Computed values

Ag<sub>3</sub>Sn [No. 139]; r2SCAN; unscreened plasma energy of free electrons 7.02 eV; least unscreened plasma energy over polarisations 6.57 eV; lowest plasmon 9.10 eV; plasmonic quality −ε1/ε2 at 633 nm 0.64; sunlight absorbed by an opaque piece 26 %; daylight through a 10 nm film 23 %
NaNiScF<sub>6</sub> [No. 163]; r2SCAN+U; magnetisation 0.20 T
Co<sub>5</sub>Al [No. 189], under 8 GPa pressure; PBEsol+DMFT; largest lasting moment of a d shell in the paramagnet 0.551 μB; largest instantaneous moment of a d shell 1.510 μB; mass enhancement of the quasiparticles 1.840
Ba<sub>2</sub>SmNbO<sub>6</sub> [No. 225], n-type conduction; HSE06; Seebeck coefficient at 900 K (doping 1e+18 per cm³) -762 μV/K; Seebeck coefficient at 900 K (doping 1e+19 per cm³) -564 μV/K; Seebeck coefficient at 900 K (doping 1e+20 per cm³) -365 μV/K; Seebeck coefficient at 900 K (doping 1e+21 per cm³) -169 μV/K
P-4m2 AlInAs2(001) [zincblende (100)] on P4/nmm PrOCl(001); r2SCAN+rVV10; work of separation 0.54 J/m²; shortest distance across 2.89 Å; interface dipole -0.11 eV
K2MgZnF6 [P4/mmm]; r2SCAN; energy above hull 1 meV/atom; cohesive energy 4.22 eV/atom; density 3.62 g/cm³
GeSi2As3 [C2/m]; r2SCAN+rVV10; bulk modulus 33 GPa
CuAuS4 [P2/c]; r2SCAN + spin-orbit coupling (remark: The undoped crystal's own electrons and holes change the coefficient by 10 μV/K or more up to 10¹⁸ per cm³ at 300 K, up to 10¹⁹ at 600 K and up to 10²⁰ at 900 K, and the second set's often at heavier doping and lower temperature too. Those values, of which some even have their sign reversed, hang on the gap, and on giving electrons and holes the same relaxation time. r2SCAN usually makes a gap too narrow. HSE06 gives these bands a gap of 0.71 eV); undoped carriers of each sign (300 K) 3.7e+17 per cm³; undoped carriers of each sign (600 K) 1e+19 per cm³; undoped carriers of each sign (900 K) 4.5e+19 per cm³